## ordered KBa0.5Sr0.5As (space group Pmn21, #31)
r²SCAN+rVV10 results
density: 3.60 g/cm^3
signed distance to the hull of all other phases (positive above): 18 meV per atom
cohesive energy: 3.02 eV/atom